DFT results

| crystal | space group | method | result |
|---|---|---|---|
| orthorhombic LaPS | No. 62 | r²SCAN | avg. Bader charge (La) 1.83 e; avg. Bader charge (P) -0.55 e; avg. Bader charge (S) -1.28 e |
| orthorhombic Sc<sub>3</sub>Ni<sub>4</sub>Sn<sub>4</sub> | No. 71 | r²SCAN | avg. Bader charge (Sc) 1.52 e; avg. Bader charge (Ni) -0.60 e; avg. Bader charge (Sn) -0.54 e |
| monoclinic KSrBP<sub>2</sub>O<sub>8</sub> | No. 9 | r²SCAN | avg. Bader charge (K) 0.89 e; avg. Bader charge (Sr) 1.72 e; avg. Bader charge (B) 2.46 e; avg. Bader charge (P) 3.88 e; avg. Bader charge (O) -1.60 e |
| orthorhombic Zr<sub>2</sub>CoSi | No. 26 | r²SCAN | avg. Bader charge (Zr) 1.43 e; avg. Bader charge (Co) -1.31 e; avg. Bader charge (Si) -1.55 e |
| orthorhombic Ca<sub>7</sub>Sn<sub>3</sub>N<sub>2</sub> | No. 65 | r²SCAN | avg. Bader charge (Ca) 1.35 e; avg. Bader charge (Sn) -1.78 e; avg. Bader charge (N) -2.05 e |
| hexagonal Ca<sub>2</sub>YCu<sub>9</sub> | No. 194 | r²SCAN | avg. Bader charge (Ca) 1.29 e; avg. Bader charge (Y) 1.72 e; avg. Bader charge (Cu) -0.48 e |
| YCu4Sn | F-43m | r²SCAN | avg. Bader charge (Y) 1.61 e; avg. Bader charge (Cu) -0.33 e; avg. Bader charge (Sn) -0.28 e |
| β-Na<sub>2</sub>CuP<sub>2</sub>O<sub>7</sub> | - | r2SCAN+U | avg. Bader charge (Na) 0.90 e; avg. Bader charge (Cu) 1.28 e; avg. Bader charge (P) 3.87 e; avg. Bader charge (O) -1.54 e |
| orthorhombic Pd<sub>4</sub>CuTe | No. 63 | r²SCAN | avg. Bader charge (Pd) -0.15 e; avg. Bader charge (Cu) 0.28 e; avg. Bader charge (Te) 0.31 e |
| Ca2Ni2Al | C2/c | r²SCAN | avg. Bader charge (Ca) 1.29 e; avg. Bader charge (Ni) -1.60 e; avg. Bader charge (Al) 0.62 e |
| tetragonal Hf<sub>4</sub>AuIn | No. 123 | r²SCAN | avg. Bader charge (Au) -1.47 e; avg. Bader charge (In) -0.88 e |
| rhombohedral Sc<sub>4</sub>CoRu<sub>2</sub>Sn | No. 166 | r²SCAN | avg. Bader charge (Sc) 1.48 e; avg. Bader charge (Co) -1.09 e; avg. Bader charge (Ru) -1.82 e; avg. Bader charge (Sn) -1.17 e |